compound; space group; functional; theoretical band gap [eV]
L-Mg₂NF; -; DFT-HSE06; 3.61
La₃CoSb; Pm-3m; r²SCAN+rVV10; 0.00
ordered RaHf₀.₇₅Ti₀.₂₅O₃; P4/mmm; DFT-r2SCAN; 2.20
ordered Rb₀.₃₇₅K₀.₆₂₅Br; R-3m; r²SCAN+rVV10; 4.95